First-principles data

Within r2SCAN meta-GGA, PdIn6Ga2O8 in Fm-3m, #225 is found to have a unit cell volume of 1003 Å³, a number of formula units Z of 4 and a volume per atom of 14.75 Å³. Within DFT (PBEsol), Ca2Co2O5 in Pbam, #55 is found to have a unit cell volume of 194.0 Å³ and a number of formula units Z of 2. La3Ga4 in Immm, #71 was studied in r2SCAN+rVV10, where its unit cell volume (14 atoms) equals 363.3 Å³. ordered Cs0.5Rb0.5H in R-3m, #166 was studied in DFT (PBE), where its unit cell volume (hexagonal axes) equals 365.1 Å³, its number of atoms in the cell equals 12 and its volume per atom equals 30.42 Å³.